DFT results

According to r²SCAN+U+rVV10, CrOCl (Pmmn) has an elastic constant (C44) of 14.1 GPa, an elastic constant (C55) of 16.9 GPa and an elastic constant (C66) of 62.2 GPa.
At the r2SCAN meta-GGA level, tetragonal FeRh₃Al₂ (P4/mmm) (+3% strain along [100], no Poisson relaxation) shows a lowest optical phonon at the zone centre (negative if imaginary) of 110.5 cm⁻¹.
At the r²SCAN+rVV10 with HSE06 band edges level, a HfGe₂ (010) [Cmcm]/SrH₂ (100) [Pnma] stack (remark: this method failed a lab check: a barrier's change between two metals on one substrate) shows an electron barrier of 1.26 eV and a hole barrier of 2.95 eV.
According to r2SCAN meta-GGA, monoclinic V₅Se₄ (C2/m) (remark: metallic, and in good metals electrons carry most of the heat) has a bulk over shear modulus of 1.46, a longitudinal sound speed of 4.52 km/s, a transverse sound speed of 2.70 km/s, a mean sound speed of 2.99 km/s, a Debye temperature of 337 K and a minimum lattice thermal conductivity of 0.79 W/(m K).
At the r²SCAN+U+rVV10 shifted to the HSE06 gap level, orthorhombic Rb₂FeSnBr₆ (Immm) shows a direct absorption at 589 nm of 0.00 per μm and an efficiency of an ideal solar cell 0.5 μm thick by direct absorption of 7.8 %.
At the r²SCAN+rVV10 with HSE06 band edges level, an I monovacancy (V(I)) in trigonal bismuth triiodide (P-31m) (remark: further charges may be stable) shows a zero phonon line (hole capture at charge -1) of 1.61 eV, a relaxation energy (hole capture at charge -1) of 0.56 eV, a mean phonon energy (hole capture at charge -1) of 9 meV, a lower bound on the Huang Rhys factor (hole capture at charge -1) of 62.0, a classical barrier to nonradiative capture (hole capture at charge -1) of 0.49 eV and an emission peak if radiative (hole capture at charge -1) of 1.05 eV.
According to r2SCAN meta-GGA, Y3Mg3IrCuAg (P-6) has an absorption of a small sphere in water (400 to 700 nm) of 22 μm²/μm³ and an absorption of a small sphere in water (700 to 1350 nm) of 5.5 μm²/μm³.
At the r²SCAN+rVV10 level, Cu2CdSnTe2S2 (Fmm2) shows an elastic constant (C11) of 96.7 GPa, an elastic constant (C12) of 30.8 GPa, an elastic constant (C13) of 52.7 GPa, an elastic constant (C22) of 104 GPa, an elastic constant (C23) of 49.3 GPa and an elastic constant (C33) of 79.5 GPa.
According to r²SCAN+U, Cu32Hg15MnO64 (I-4) (remark: the magnetic order is undecided) has a largest atomic moment of 4.29 μB and a magnetisation of 0.05 T.
According to SevenNet-l3i5 (machine-learned potential), cubic Ta₆SeS (Pm-3) has an elastic Debye temperature of 250.5 K.
At the r2SCAN meta-GGA level, YFe4Al8 (I4/mmm) shows a rms displacement along one axis at 0 K (Y) of 0.037 Å, a rms displacement along one axis at 0 K (Fe) of 0.039 Å and a rms displacement along one axis at 0 K (Al) of 0.050 Å.
At the optB88-vdW level, rhombohedral BaBi₂Ga₂O₇ (R32) shows a calculated band gap of 3.34 eV.